Formula & Symmetry & Case & Functional & Result \\
\hline
ordered Ag2In0.5Ga0.5 & Cmcm & - & r2SCAN & quadrupole coupling size (Ga) 8.91 MHz; highest NQR line (Ga) 4.56 MHz \\
MoAlB4 & P6/mmm & - & MACE-MPA-0 (machine-learned potential) & volume 8.7 Å³/atom \\
NiSeO3 & Pnma & (110) surface, ending in half a plane of Se2O2 over O & r2SCAN+U & surface energy 0.57 J/m2 \\
Li2CuSn & F-43m & (2 2 1) face & r2SCAN & surface energy 0.81 J/m2 \\